{"compound": "ScMg2Ga6", "space_group": "P6/mmm", "method": "r2SCAN", "bare conduction-electron plasma energy Ep [eV]": 6.71, "lowest bare plasma energy over all polarisations [eV]": 6.58, "lowest plasmon frequency [eV]": 14.12, "quasi-static Q_LSPR (−ε1/ε2) at 633 nm": 0.41, "solar absorptance αs (opaque) [%]": 25, "visible transmittance T_vis at a film thickness of 10 nm [%]": 11}
{"compound": "Sc₄CTe₂S", "space_group": "P2/m", "method": "r2SCAN", "bare conduction-electron plasma energy Ep [eV]": 2.50, "lowest bare plasma energy over all polarisations [eV]": 1.47, "lowest plasmon frequency [eV]": 17.68, "solar absorptance αs (opaque) [%]": 62, "visible transmittance T_vis at a film thickness of 10 nm [%]": 45, "width of the photon-energy range with hyperbolic dispersion [eV]": 0.00}
{"compound": "SnGaV₄", "space_group": "P4/mmm", "method": "r2SCAN", "bare conduction-electron plasma energy Ep [eV]": 1.84, "lowest bare plasma energy over all polarisations [eV]": 0.77, "lowest plasmon frequency [eV]": 18.57, "solar absorptance αs (opaque) [%]": 47, "visible transmittance T_vis at a film thickness of 10 nm [%]": 15, "width of the photon-energy range with hyperbolic dispersion [eV]": 0.00}
{"compound": "Zn₅Mg₅Ba₂", "space_group": "Pmmm", "method": "r2SCAN", "bare conduction-electron plasma energy Ep [eV]": 4.49, "lowest bare plasma energy over all polarisations [eV]": 3.68, "lowest plasmon frequency [eV]": 10.09, "quasi-static Q_LSPR (−ε1/ε2) at 633 nm": 0.70, "solar absorptance αs (opaque) [%]": 29, "visible transmittance T_vis at a film thickness of 10 nm [%]": 27}
{"compound": "Fe4CuZn4", "space_group": "I4/mmm", "method": "r2SCAN", "bare conduction-electron plasma energy Ep [eV]": 6.51, "lowest bare plasma energy over all polarisations [eV]": 6.29, "lowest plasmon frequency [eV]": 14.37, "quasi-static Q_LSPR (−ε1/ε2) at 633 nm": 0.41, "solar absorptance αs (opaque) [%]": 34, "visible transmittance T_vis at a film thickness of 10 nm [%]": 31}
{"compound": "TaIrCu", "space_group": "Imm2", "method": "r2SCAN", "bare conduction-electron plasma energy Ep [eV]": 4.99, "lowest bare plasma energy over all polarisations [eV]": 2.85, "lowest plasmon frequency [eV]": 15.06, "solar absorptance αs (opaque) [%]": 46, "visible transmittance T_vis at a film thickness of 10 nm [%]": 24, "width of the photon-energy range with hyperbolic dispersion [eV]": 0.15}
{"compound": "Au₂Cu₉Ge", "space_group": "P4/mmm", "method": "r2SCAN", "bare conduction-electron plasma energy Ep [eV]": 7.55, "lowest bare plasma energy over all polarisations [eV]": 7.40, "quasi-static Q_LSPR (−ε1/ε2) at 633 nm": 1.0, "solar absorptance αs (opaque) [%]": 23, "visible transmittance T_vis at a film thickness of 10 nm [%]": 32, "width of the photon-energy range with hyperbolic dispersion [eV]": 0.00}
{"compound": "Al₄CuPt₃Y₂", "space_group": "P4̄m2", "method": "r2SCAN", "bare conduction-electron plasma energy Ep [eV]": 4.76, "lowest bare plasma energy over all polarisations [eV]": 3.21, "lowest plasmon frequency [eV]": 14.85, "quasi-static Q_LSPR (−ε1/ε2) at 633 nm": 0.88, "solar absorptance αs (opaque) [%]": 33, "visible transmittance T_vis at a film thickness of 10 nm [%]": 38}
{"compound": "Nb4GeC2As", "space_group": "P-6m2", "method": "r2SCAN", "bare conduction-electron plasma energy Ep [eV]": 4.29, "lowest bare plasma energy over all polarisations [eV]": 4.09, "lowest plasmon frequency [eV]": 20.61, "quasi-static Q_LSPR (−ε1/ε2) at 633 nm": 0.06, "solar absorptance αs (opaque) [%]": 43, "visible transmittance T_vis at a film thickness of 10 nm [%]": 24}
{"compound": "ZnAgLi₂F₈", "space_group": "Cmmm", "method": "r2SCAN", "bare conduction-electron plasma energy Ep [eV]": 1.49, "lowest bare plasma energy over all polarisations [eV]": 0.13, "lowest plasmon frequency [eV]": 1.30, "interband absorption edge [eV]": 0.61, "above-plasmon transparency window width [eV]": 1.35, "solar absorptance αs (opaque) [%]": 80}
{"compound": "Ga₄Ir₃RhCa₂", "space_group": "P4̄m2", "method": "r2SCAN", "bare conduction-electron plasma energy Ep [eV]": 3.84, "lowest bare plasma energy over all polarisations [eV]": 2.65, "lowest plasmon frequency [eV]": 13.73, "quasi-static Q_LSPR (−ε1/ε2) at 633 nm": 0.20, "solar absorptance αs (opaque) [%]": 38, "visible transmittance T_vis at a film thickness of 10 nm [%]": 21}
{"compound": "Sn₂Pd₂La", "space_group": "C2/m", "method": "r2SCAN", "bare conduction-electron plasma energy Ep [eV]": 4.96, "lowest bare plasma energy over all polarisations [eV]": 4.65, "lowest plasmon frequency [eV]": 12.51, "quasi-static Q_LSPR (−ε1/ε2) at 633 nm": 0.20, "solar absorptance αs (opaque) [%]": 44, "visible transmittance T_vis at a film thickness of 10 nm [%]": 43}
{"compound": "Zn₂RhCa₂", "space_group": "Immm", "method": "r2SCAN", "bare conduction-electron plasma energy Ep [eV]": 4.48, "lowest bare plasma energy over all polarisations [eV]": 3.28, "lowest plasmon frequency [eV]": 11.15, "quasi-static Q_LSPR (−ε1/ε2) at 633 nm": 0.29, "solar absorptance αs (opaque) [%]": 39, "visible transmittance T_vis at a film thickness of 10 nm [%]": 33}
{"compound": "PtScSi", "space_group": "P6̄m2", "method": "r2SCAN", "bare conduction-electron plasma energy Ep [eV]": 4.31, "lowest bare plasma energy over all polarisations [eV]": 3.80, "lowest plasmon frequency [eV]": 14.90, "solar absorptance αs (opaque) [%]": 49, "width of the photon-energy range with hyperbolic dispersion [eV]": 0.00}
{"compound": "Fe₂Ti₃", "space_group": "P4/mmm", "method": "r2SCAN", "bare conduction-electron plasma energy Ep [eV]": 3.12, "lowest bare plasma energy over all polarisations [eV]": 2.25, "lowest plasmon frequency [eV]": 10.13, "solar absorptance αs (opaque) [%]": 43, "visible transmittance T_vis at a film thickness of 10 nm [%]": 13, "width of the photon-energy range with hyperbolic dispersion [eV]": 0.00}
{"compound": "Zn₂Pt₂Zr", "space_group": "I4/mmm", "method": "r2SCAN", "bare conduction-electron plasma energy Ep [eV]": 5.27, "lowest bare plasma energy over all polarisations [eV]": 3.85, "lowest plasmon frequency [eV]": 13.19, "quasi-static Q_LSPR (−ε1/ε2) at 633 nm": 0.08, "solar absorptance αs (opaque) [%]": 40, "visible transmittance T_vis at a film thickness of 10 nm [%]": 29}
{"compound": "BeFe₂P", "space_group": "Fm3̄m", "method": "r2SCAN", "bare conduction-electron plasma energy Ep [eV]": 5.75, "lowest plasmon frequency [eV]": 4.43, "above-plasmon transparency window width [eV]": 0.00, "solar absorptance αs (opaque) [%]": 45, "visible transmittance T_vis at a film thickness of 10 nm [%]": 19, "mean ε2 over 800–2500 nm (interband only, no Drude term)": 7.8}
{"compound": "PtSrGe", "space_group": "P6̄m2", "method": "r2SCAN", "bare conduction-electron plasma energy Ep [eV]": 5.43, "lowest bare plasma energy over all polarisations [eV]": 2.92, "lowest plasmon frequency [eV]": 12.60, "quasi-static Q_LSPR (−ε1/ε2) at 633 nm": 1.1, "solar absorptance αs (opaque) [%]": 41}
{"compound": "Ga₅PdSc₆", "space_group": "Cmmm", "method": "r2SCAN", "bare conduction-electron plasma energy Ep [eV]": 2.78, "lowest bare plasma energy over all polarisations [eV]": 2.25, "lowest plasmon frequency [eV]": 13.93, "solar absorptance αs (opaque) [%]": 45, "visible transmittance T_vis at a film thickness of 10 nm [%]": 23, "width of the photon-energy range with hyperbolic dispersion [eV]": 0.00}
{"compound": "Bi₆PtPd", "space_group": "R3̄", "method": "r2SCAN+rVV10", "bare conduction-electron plasma energy Ep [eV]": 4.99, "lowest bare plasma energy over all polarisations [eV]": 4.69, "lowest plasmon frequency [eV]": 15.42, "quasi-static Q_LSPR (−ε1/ε2) at 633 nm": 0.93, "solar absorptance αs (opaque) [%]": 25, "visible transmittance T_vis at a film thickness of 10 nm [%]": 19}
{"compound": "Ga₄RuNi₃", "space_group": "P4/mmm", "method": "r2SCAN", "bare conduction-electron plasma energy Ep [eV]": 5.38, "lowest bare plasma energy over all polarisations [eV]": 3.59, "lowest plasmon frequency [eV]": 18.90, "quasi-static Q_LSPR (−ε1/ε2) at 633 nm": 0.14, "solar absorptance αs (opaque) [%]": 42, "visible transmittance T_vis at a film thickness of 10 nm [%]": 33}
{"compound": "La2Pt3GeSi4", "space_group": "P-4m2", "method": "r2SCAN", "bare conduction-electron plasma energy Ep [eV]": 3.88, "lowest bare plasma energy over all polarisations [eV]": 2.52, "lowest plasmon frequency [eV]": 16.00, "solar absorptance αs (opaque) [%]": 44, "visible transmittance T_vis at a film thickness of 10 nm [%]": 26, "width of the photon-energy range with hyperbolic dispersion [eV]": 0.00}
{"compound": "Rh₆SrB₄", "space_group": "P6/mmm", "method": "r2SCAN", "bare conduction-electron plasma energy Ep [eV]": 4.55, "lowest bare plasma energy over all polarisations [eV]": 3.62, "lowest plasmon frequency [eV]": 6.25, "quasi-static Q_LSPR (−ε1/ε2) at 633 nm": 0.16, "solar absorptance αs (opaque) [%]": 46, "visible transmittance T_vis at a film thickness of 10 nm [%]": 33}
{"compound": "Ag4Al", "space_group": "P213", "method": "r2SCAN", "bare conduction-electron plasma energy Ep [eV]": 3.65, "quasi-static Q_LSPR (−ε1/ε2) at 633 nm": 0.66, "solar absorptance αs (opaque) [%]": 28, "visible transmittance T_vis at a film thickness of 10 nm [%]": 19, "mean ε2 over 800–2500 nm (interband only, no Drude term)": 63}
{"compound": "Pt₄La₂As₃P", "space_group": "P4̄m2", "method": "r2SCAN", "bare conduction-electron plasma energy Ep [eV]": 3.82, "lowest bare plasma energy over all polarisations [eV]": 2.78, "lowest plasmon frequency [eV]": 13.45, "solar absorptance αs (opaque) [%]": 48, "visible transmittance T_vis at a film thickness of 10 nm [%]": 30, "width of the photon-energy range with hyperbolic dispersion [eV]": 0.00}
{"compound": "Ga₂PdCaSi", "space_group": "Cmcm", "method": "r2SCAN", "bare conduction-electron plasma energy Ep [eV]": 4.72, "lowest bare plasma energy over all polarisations [eV]": 4.53, "lowest plasmon frequency [eV]": 14.15, "quasi-static Q_LSPR (−ε1/ε2) at 633 nm": 0.06, "solar absorptance αs (opaque) [%]": 42, "visible transmittance T_vis at a film thickness of 10 nm [%]": 25}
{"compound": "Sn₄Pd₃IrCa₂", "space_group": "P4̄m2", "method": "r2SCAN", "bare conduction-electron plasma energy Ep [eV]": 4.44, "lowest bare plasma energy over all polarisations [eV]": 1.89, "lowest plasmon frequency [eV]": 12.55, "quasi-static Q_LSPR (−ε1/ε2) at 633 nm": 0.77, "solar absorptance αs (opaque) [%]": 36, "visible transmittance T_vis at a film thickness of 10 nm [%]": 39}
{"compound": "Zn₄AgY₅", "space_group": "P4/mmm", "method": "r2SCAN", "bare conduction-electron plasma energy Ep [eV]": 3.65, "lowest bare plasma energy over all polarisations [eV]": 3.19, "lowest plasmon frequency [eV]": 12.40, "solar absorptance αs (opaque) [%]": 47, "visible transmittance T_vis at a film thickness of 10 nm [%]": 30, "width of the photon-energy range with hyperbolic dispersion [eV]": 0.00}
{"compound": "Au₈Cu₂Ge", "space_group": "Immm", "method": "r2SCAN", "bare conduction-electron plasma energy Ep [eV]": 5.80, "lowest bare plasma energy over all polarisations [eV]": 5.02, "quasi-static Q_LSPR (−ε1/ε2) at 633 nm": 0.93, "solar absorptance αs (opaque) [%]": 28, "visible transmittance T_vis at a film thickness of 10 nm [%]": 30, "width of the photon-energy range with hyperbolic dispersion [eV]": 0.00}
{"compound": "Ag₄Cu₂Ca₃", "space_group": "C2/m", "method": "r2SCAN", "bare conduction-electron plasma energy Ep [eV]": 5.01, "lowest bare plasma energy over all polarisations [eV]": 3.83, "lowest plasmon frequency [eV]": 8.44, "quasi-static Q_LSPR (−ε1/ε2) at 633 nm": 0.73, "solar absorptance αs (opaque) [%]": 31, "visible transmittance T_vis at a film thickness of 10 nm [%]": 34}
{"compound": "FeCo7", "space_group": "P4/mmm", "method": "r2SCAN", "bare conduction-electron plasma energy Ep [eV]": 7.33, "lowest bare plasma energy over all polarisations [eV]": 7.21, "lowest plasmon frequency [eV]": 12.05, "quasi-static Q_LSPR (−ε1/ε2) at 633 nm": 0.36, "solar absorptance αs (opaque) [%]": 31, "visible transmittance T_vis at a film thickness of 10 nm [%]": 21}
{"compound": "YTiZn4", "space_group": "F-43m", "method": "r2SCAN", "bare conduction-electron plasma energy Ep [eV]": 4.26, "lowest plasmon frequency [eV]": 13.86, "quasi-static Q_LSPR (−ε1/ε2) at 633 nm": 0.14, "solar absorptance αs (opaque) [%]": 42, "visible transmittance T_vis at a film thickness of 10 nm [%]": 32, "mean ε2 over 800–2500 nm (interband only, no Drude term)": 36}